{"compound": "Fe3PtPdNi3", "space_group": "P4mm", "system": "neutral Ni-on-Fe antisite (next to 4 Fe, 4 Ni and 4 Pd), 32-atom cell", "method": "DFT (PBEsol)", "D(E) averaged from about 0.4 eV below to about 0.4 eV above EF [states/eV per atom]": 1.062, "spin polarisation of the electronic states near the Fermi level [%]": -42.85, "total spin moment per cell [μ_B]": 41.74, "highest spin moment of any atom [μ_B]": 2.929}
{"compound": "VPdAl2", "space_group": "P4/mmm", "method": "DFT (r2SCAN)", "3d-projected local density of states at the Fermi level per eV per vanadium atom": 0.66, "4d-projected local density of states at the Fermi level per eV per palladium atom": 0.17, "3p-projected local density of states at the Fermi level per eV per aluminum atom": 0.25}